Simulation summary

Ga2Ti6C in Fm-3m, no. 225 | MACE-MPA-0 (machine-learned potential) | unit cell volume (Z = 4) 540.5 Å³
tetragonal dimolybdenum nitride | CHGNet 0.3.0 (machine-learned potential) | unit cell volume 146.4 Å³ | number of atoms in the cell 12
La2MgGaSe5 in Cmc21 | r2SCAN+rVV10 | cell volume (Z = 4) 883.4 Å³ | volume per atom 24.54 Å³
VZnF5 in C2/c, no. 15 | LDA+U | unit-cell volume 336.8 Å³ | number of formula units Z 4
ZrPbO2Se in P4mm, no. 99 | LDA | volume of the unit cell 93.97 Å³ | number of formula units Z 1 | volume per atom 18.79 Å³
Te8IBr in P1, no. 1 | optB86b-vdW | cell volume (10 atoms) 342.2 Å³
AuCa in Cmcm, no. 63 | r2SCAN+rVV10 | volume of the unit cell (Z = 4) 198.0 Å³
Ga5Ni2Pt2Ru in P4mm, no. 99 | SevenNet-l3i5 (machine-learned potential) | cell volume (10 atoms) 138.9 Å³
PtCs2Cl2Br2 in Pmm2, no. 25 | HSE06 | conventional cell volume 287.0 Å³ | number of formula units Z 1
NiAs-type CuSn | MACE-MPA-0 (machine-learned potential) | unit-cell volume 77.47 Å³ | number of formula units Z 2
W9S17 in C2/m, no. 12 | r2SCAN+rVV10 | volume of the conventional unit cell (Z = 4) 1926 Å³
Au2InScF6 in Fm-3m | PET-MAD-S 1.6 (machine-learned potential) | cell volume (Z = 4) 598.4 Å³